Computed values

Sr2GeN2 (Cmce), (001) surface, ending in Ge over SrN by r2SCAN -> surface energy σ 0.70 J m⁻²
PdS (palladium sulfide) (P42/mmc), (1 0 1)-oriented surface, t_film = 15.1 Å by LDA (remark: doubtful: it includes the strain energy of another functional's geometry) -> surface energy σ 0.83 J m⁻²
MgZn3Se4(2 1 1) (P-43m) by r2SCAN -> surface energy σ 0.65 J m⁻²
Gd2Ni2O5(1 1 1) (P4/mmm) by r2SCAN+U (remark: perhaps lowered by a distortion) -> surface energy σ 0.65 J m⁻²
MgCu5(1 0 0) (C2/m), t_film = 3.9 Å by PBEsol -> surface energy σ 1.86 J m⁻²
MnSiO3 (manganese metasilicate) (C2/c), (0 1 0)-oriented surface by r2SCAN+U -> surface energy σ 0.92 J m⁻²
Tl2Cu2ZrTe4(4 0 -3) (C2/m) by r2SCAN -> surface energy σ 0.20 J m⁻²
cadmium tin phosphide chalcopyrite(1 1 0) by r2SCAN+rVV10 -> surface energy σ 0.83 J m⁻²
Zr2Pd2Au(0 0 1) (Cmcm), t_film = 7.3 Å by r2SCAN+D3(BJ)-ATM+SOC (remark: doubtful: it includes the strain energy of another functional's geometry) -> surface energy σ 1.72 J m⁻²
LiSc2O(10-17) (R-3m) by r2SCAN -> surface energy σ 0.98 J m⁻²
TmIrSn(10-10) (P-62m), terminated by Tm over Ir by r2SCAN -> surface energy σ 1.50 J m⁻²
bavsiite (BaVSi2O7), (1 0 3)-oriented surface, terminated by O over O, O and BaSiO by r2SCAN+U -> surface energy σ 0.68 J m⁻²
As2SeS2(1 0 0) (P21/c), terminated by S over As by r2SCAN+rVV10 -> surface energy σ 0.18 J m⁻²
ZrMoGe (Pnma), (112) surface by r2SCAN -> surface energy σ 2.11 J m⁻²
LaY3As4(2 0 1) (Cmmm), terminated by LaY3As4 over LaY3As4 by r2SCAN+rVV10 -> surface energy σ 0.85 J m⁻²
NbCuGe(1 1 0) (P4/nmm) by r2SCAN -> surface energy σ 1.66 J m⁻²